DFT results

Within r²SCAN, cubic NbFe₄Ru [No. 216] is found to have an E_form of -0.03 eV atom⁻¹.
Within HSE06, orthorhombic Cd₂Mg₂S₃Se [No. 38] (remark: doubtful: it includes the strain energy of another functional's geometry) is found to have an E_form of -1.12 eV atom⁻¹.
Within r²SCAN, orthorhombic ScGa₅ [No. 65] is found to have an E_form of -0.21 eV atom⁻¹.
Within WC, Cu4AlGa3O8 [C2/m] (remark: doubtful: it includes the strain energy of another functional's geometry) is found to have an E_form of -1.56 eV atom⁻¹.